Calculated properties

formula, symmetry, functional, result
TiAlO₃, R-3, PBEsol+DMFT, γ 23.175 mJ/(mol K²)
Ba₂₄Zr₃RuO₃₁S, P4mm, "r²SCAN, quasi-harmonic to first order, at constant pressure, with the electrons' part, if any", heat capacity at constant pressure at 300 K (r2SCAN) 1368 J/(mol K)
TiRuRhZn, P4mm, DFT-r2SCAN, ΔE_hull 35 meV atom⁻¹; energy of cohesion 5.11 eV atom⁻¹; D(EF) 0.48 per eV per atom; bare linear specific-heat coefficient γb 4.56 mJ/(mol K²); mass density 9.48 g/cm³
Mo₃C₂H, P6₃/mmc, "r²SCAN, harmonic, at constant volume", "constant-volume heat capacity at 298 K (r2SCAN, harmonic approximation) 99.0 J/(mol K)"